Calculated properties

| formula | space group | functional | remark | total magnetic moment [μB per formula unit] |
|---|---|---|---|---|
| lead(IV) fluoride (PbF<sub>4</sub>) | I4<sub>1</sub>/a, #88 | r2SCAN+rVV10 | - | 0.00 |
| Mg<sub>2</sub>Sc<sub>2</sub>Co | I4/mmm, #139 | hybrid DFT (HSE06) | other calculations of this phase find no net moment | 1.12 |
| Ti2VAl | P42/mmc | DFT (r2SCAN) | the magnetic order is undecided | 0.37 |
| Ta2IrCo3 | R-3m | DFT (LDA) | another spin order may be lower | 1.69 |
| MnTiIrO<sub>6</sub> | P-31m, #162 | r2SCAN+U | - | 0.00 |
| Rb<sub>2</sub>Ba<sub>2</sub>Ir<sub>2</sub>O<sub>9</sub> | P-3m1, #164 | DFT (r2SCAN) | - | 0.00 |
| Ba<sub>3</sub>Ga<sub>2</sub>N<sub>4</sub> | Pnna, #52 | DFT (r2SCAN) | - | 0.00 |
| rock-salt nickel monoxide | - | EV93 | doubtful; other calculations of this phase find no net moment | 1.94 |
| Nd<sub>2</sub>ZnSb<sub>4</sub> | P-4m2, #115 | r2SCAN+rVV10 | 4f moments left out | 0.00 |
| gallium orthophosphate (GaPO<sub>4</sub>) | I-4, #82 | r2SCAN0 | - | 0.00 |
| ScBi2FeO6 | R3 | DFT (r2SCAN) | not the ground state | 5.0 |
| K<sub>2</sub>SnTe<sub>5</sub> | I4/mcm, #140 | r2SCAN+rVV10 | - | 0.00 |